Computed values

Boltzmann equation in r2SCAN run on GdInSe₂ (R3̄m) finished: ⟨Γ/ω⟩ (phonon BTE, r2SCAN, 300 K) = 15.29 %
r2SCAN meta-GGA run on Au₇Si (Fm3̄m) finished: lowest optical phonon frequency at Γ (imaginary shown as negative) = -47.71 cm⁻¹